r2SCAN+rVV10 predicts that lithium magnesium arsenide (Li2MgAs2) (space group C2/m, no. 12) has a volume of 17.2 Å³/atom.
r2SCAN gives the Y-Cu-Sn compound Y2CuSn4 (space group Amm2, no. 38) a volume of 24.4 Å³/atom.
r2SCAN+rVV10 predicts that CaThGeTe (space group P4/mmm, no. 123) has a volume of 29.7 Å³/atom.
r2SCAN predicts that the Ba-Mg-Zn compound Ba3Mg2Zn4 (space group C2/m, no. 12) has a volume of 30.9 Å³/atom.
r2SCAN gives the Sr-La-Ni compound Sr2LaNi9 (space group R-3m, no. 166) a volume of 15.3 Å³/atom.
PBEsol gives WRuPtNi (space group Pmmm) a volume of 13.5 Å³/atom.
r2SCAN gives the Ac-Mg-Ga compound AcMgGa2 (space group Pnma, no. 62) a volume of 25.2 Å³/atom.
revPBE gives SmNbO4 (space group C2/c) a volume of 13.7 Å³/atom.